Calculated properties

| compound | space group | method | remark | result |
|---|---|---|---|---|
| CrAs2O7 | P21, no. 4 | r2SCAN+U | - | cell volume V 270.6 Å³; number of atoms in the cell 20; volume per atom 13.53 Å³ |
| V4Ti9Si | P63/mmc, no. 194 | DFT (PBE) | - | unit cell volume 455.6 Å³; number of formula units Z 2 |
| Ag5PS4Cl2 | Amm2, no. 38 | MACE-MPA-0 (machine-learned potential) | - | unit cell volume (Z = 2) 542.4 Å³ |
| TiHf4N4 | I4/m, no. 87 | PET-MAD-S 1.6 (machine-learned potential) | - | conventional cell volume 223.8 Å³; number of formula units Z 2 |
| Ni3Ba2N2 | Cmce, no. 64 | r2SCAN+rVV10 | - | volume of the unit cell (28 atoms) 531.7 Å³ |
| w-BN | P63mc | DFT-LDA | - | unit cell volume 23.02 Å³; number of formula units Z 2; volume per atom 5.755 Å³ |
| PtZrSi2 | Pmc21, no. 26 | PET-OMAD-S (machine-learned potential) | - | volume of the unit cell (8 atoms) 129.8 Å³ |
| germanium monosulfide (GeS) | R3m, no. 160 | RPBE | doubtful: it relaxed to a cell whose proportions differ from the given one's by over 8% | unit cell volume (hexagonal axes) 136.5 Å³; number of atoms in the cell 6 |
| Si3Ge2Sn | Imm2, no. 44 | DFT (PBEsol) | - | unit cell volume (12 atoms) 277.9 Å³; volume per atom 23.16 Å³ |
| W2TiVO8 | Pmmm | DFT (r2SCAN) | doubtful | cell volume 127.8 Å³; number of atoms in the cell 12 |
| LiGe2N3 | Cmc21 | DFT (r2SCAN) | - | volume of the conventional unit cell (24 atoms) 264.5 Å³ |
| Dy2IrAu | Fm-3m | DFT (r2SCAN) | - | unit-cell volume (Z = 4) 338.4 Å³ |
| CuAgCaSi2 | F222, no. 22 | DFT (r2SCAN) | - | volume of the conventional unit cell 351.9 Å³; number of formula units Z 4 |
| NbTa2Mo6 | P-31m | PET-OMat-S (machine-learned potential) | - | unit cell volume (9 atoms) 148.6 Å³; volume per atom 16.51 Å³ |
| L12 Cu3Pt | - | DFT (r2SCAN) | - | unit cell volume (4 atoms) 50.21 Å³ |
| RuLa7Br12 | R-3, no. 148 | r2SCAN+rVV10 | - | unit-cell volume (hexagonal axes, 60 atoms) 2078 Å³; volume per atom 34.64 Å³ |
| CrMn2Ge | F-43m, no. 216 | DFT (r2SCAN) | - | unit cell volume 233.8 Å³; number of formula units Z 4 |
| PbSnLi2Br6 | Pm, no. 6 | r2SCAN+rVV10 | - | volume of the conventional unit cell 304.6 Å³; number of formula units Z 1 |
| La2SrO4 | Cmcm, no. 63 | DFT (r2SCAN) | - | unit cell volume (28 atoms) 487.1 Å³ |
| Rb2ZnCl4 | I4/mmm | vdW-DF-cx | - | cell volume 384.0 Å³; number of atoms in the cell 14 |
| Ga2Au2MgSr | P-3m1, no. 164 | hybrid DFT (HSE06) | - | unit cell volume 130.1 Å³; number of atoms in the cell 6; volume per atom 21.68 Å³ |
| Mo3CrAl2C2 | P3m1 | SevenNet-0 (machine-learned potential) | - | unit cell volume 102.7 Å³; number of formula units Z 1; volume per atom 12.84 Å³ |
| B20 RuGe | P213 | PET-OMat-S (machine-learned potential) | - | unit cell volume 117.0 Å³; number of atoms in the cell 8 |
| Y4BiTe3 | I4/mmm | r2SCAN+rVV10 | - | cell volume V 471.4 Å³; number of formula units Z 2 |